Simulation summary

r2SCAN+rVV10 gives ordered KBr0.25Cl0.75 (Cmmm) a convex hull distance ΔE_hull of 4 meV atom⁻¹, an E_coh of 3.35 eV/atom and a ρ of 2.26 g/cc.
r2SCAN+rVV10 gives Cs3RbBr4 (Cmmm) a convex hull distance ΔE_hull of 37 meV atom⁻¹, an E_coh of 3.14 eV/atom and a ρ of 3.68 g/cc.
r2SCAN+rVV10 predicts that F6 Hg3 Re1 (C2/m) has a convex hull distance ΔE_hull of 0.0 meV atom⁻¹, an E_coh of 3.28 eV/atom and a ρ of 9.18 g/cc.
r²SCAN gives SrTaO2N (Ama2) a convex hull distance ΔE_hull of 0.0 meV atom⁻¹, an E_coh of 6.72 eV/atom, a ρ of 8.00 g/cc and a spin-orbit-corrected formation energy per atom of -2.673 eV/atom.
r²SCAN gives Al1 F5 Mg1 (Immm) a convex hull distance ΔE_hull of 46 meV atom⁻¹, an E_coh of 5.19 eV/atom and a ρ of 3.07 g/cc.
r2SCAN+U+rVV10 predicts that Cl5 K2 Mn1 (I4mm) has a convex hull distance ΔE_hull of 47 meV atom⁻¹ and a ρ of 2.31 g/cc.
r2SCAN+rVV10 gives CCPS (P2_1/c) a convex hull distance ΔE_hull of 0.0 meV atom⁻¹, an E_coh of 3.85 eV/atom and a ρ of 3.12 g/cc.
r2SCAN+U gives Ba2NpCmO6 (C2/m) a convex hull distance ΔE_hull of 0.0 meV atom⁻¹, a ρ of 8.37 g/cc and a total magnetization of 9 μB per formula unit.
r2SCAN+rVV10 gives Au1 Gd1 Se1 Sr1 Te2 (Cmcm) a convex hull distance ΔE_hull of 54 meV atom⁻¹, an E_coh of 4.43 eV/atom, a ρ of 7.56 g/cc and a spin-orbit-corrected formation energy per atom of -1.463 eV/atom.
r²SCAN gives B2 K2 O6 Ti1 (R-3m) a convex hull distance ΔE_hull of 3 meV atom⁻¹, an E_coh of 5.97 eV/atom and a ρ of 3.11 g/cc.
r²SCAN gives Br1 Ir1 S2 (R-3m) a convex hull distance ΔE_hull of 74 meV atom⁻¹, an E_coh of 3.93 eV/atom, a ρ of 6.77 g/cc and a spin-orbit-corrected formation energy per atom of -0.344 eV/atom.
r2SCAN+U gives Fe1 O6 Pb1 Pu1 (P-31c) a convex hull distance ΔE_hull of 177 meV atom⁻¹ and a ρ of 7.57 g/cc.
r2SCAN+rVV10 predicts that Al2 Ga1 Te3 (C2/m) has a convex hull distance ΔE_hull of 0.0 meV atom⁻¹, an E_coh of 3.45 eV/atom, a ρ of 4.50 g/cc and a spin-orbit-corrected formation energy per atom of -0.432 eV/atom.
r2SCAN+rVV10 gives Br7 Np2 Rb1 (Cmmm) a convex hull distance ΔE_hull of 70 meV atom⁻¹, an E_coh of 4.01 eV/atom, a ρ of 5.14 g/cc and a spin-orbit-corrected formation energy per atom of -1.860 eV/atom.
r2SCAN+U gives F5 Np1 Tl1 (Immm) a convex hull distance ΔE_hull of 107 meV atom⁻¹ and a ρ of 5.23 g/cc.
r²SCAN gives Mg2 O3 Zn1 (Cmc2_1) a convex hull distance ΔE_hull of 72 meV atom⁻¹, an E_coh of 4.69 eV/atom and a ρ of 3.80 g/cc.
r2SCAN+rVV10 predicts that Ba6As3Br2Cl (P-3m1) has a convex hull distance ΔE_hull of 0.0 meV atom⁻¹, an E_coh of 4.17 eV/atom and a ρ of 4.61 g/cc.
r2SCAN+U predicts that Co1 La2 O6 Zn1 (R-3) has a convex hull distance ΔE_hull of 0.0 meV atom⁻¹ and a ρ of 7.13 g/cc.
r2SCAN+U gives Mo1 O6 Sc1 Sr2 (P2_1/c) a convex hull distance ΔE_hull of 0.0 meV atom⁻¹ and a ρ of 5.30 g/cc.
r2SCAN+rVV10 predicts that CsKYb2Bi2 (P4mm) has a convex hull distance ΔE_hull of 13 meV atom⁻¹, an E_coh of 2.68 eV/atom, a ρ of 6.22 g/cc and a spin-orbit-corrected formation energy per atom of -0.767 eV/atom.
r2SCAN+rVV10 predicts that Cl6 Pb1 Tc1 (C2/m) has a convex hull distance ΔE_hull of 46 meV atom⁻¹, an E_coh of 3.36 eV/atom, a ρ of 3.81 g/cc and a spin-orbit-corrected formation energy per atom of -1.112 eV/atom.
r²SCAN gives Er1 K1 O2 (R-3m) (remark: 4f levels left out) a convex hull distance ΔE_hull of 0.0 meV atom⁻¹ and a ρ of 6.36 g/cc. When it is measured, the density is 6.25 g/cm³ (α-NaFeO2 type, X-ray density).
r²SCAN predicts that B3 O6 Tl1 (C2) has a convex hull distance ΔE_hull of 30 meV atom⁻¹, an E_coh of 5.86 eV/atom, a ρ of 4.41 g/cc and a spin-orbit-corrected formation energy per atom of -2.082 eV/atom.
r²SCAN predicts that La4N2S3 (Pnnm) has a convex hull distance ΔE_hull of 0.0 meV atom⁻¹, an E_coh of 6.01 eV/atom and a ρ of 5.25 g/cc.
r2SCAN+rVV10 gives C14H14Cl2CoN4 (P2_1) a convex hull distance ΔE_hull of 234 meV atom⁻¹, an E_coh of 4.88 eV/atom and a ρ of 1.70 g/cc.
r²SCAN predicts that Be2 Mg1 Rb2 Se4 (C2/m) has a convex hull distance ΔE_hull of 31 meV atom⁻¹, an E_coh of 3.54 eV/atom and a ρ of 4.05 g/cc.
r2SCAN+U gives Ag1 Cu1 O4 Ru1 (Imma) a convex hull distance ΔE_hull of 25 meV atom⁻¹ and a ρ of 6.57 g/cc.
r2SCAN+U gives Cr1 F6 In1 (R-3) a convex hull distance ΔE_hull of 0.0 meV atom⁻¹ and a ρ of 4.46 g/cc.
r²SCAN predicts that Ac2 Cu1 O4 (I4/mmm) has a convex hull distance ΔE_hull of 36 meV atom⁻¹, an E_coh of 5.98 eV/atom, a ρ of 8.75 g/cc and a spin-orbit-corrected formation energy per atom of -2.790 eV/atom.
r²SCAN gives F6 Fr2 Ga1 Na1 (R-3m) a convex hull distance ΔE_hull of 0.0 meV atom⁻¹, a ρ of 6.14 g/cc and a spin-orbit-corrected formation energy per atom of -3.030 eV/atom.
r²SCAN gives Ce1 H4 La1 (P4/mmm) a convex hull distance ΔE_hull of 0.0 meV atom⁻¹, an E_coh of 3.58 eV/atom and a ρ of 5.33 g/cc.
r2SCAN+rVV10 gives CsBiCuBr5 (C2/c) a convex hull distance ΔE_hull of 62 meV atom⁻¹, an E_coh of 2.85 eV/atom, a ρ of 4.75 g/cc and a spin-orbit-corrected formation energy per atom of -0.953 eV/atom.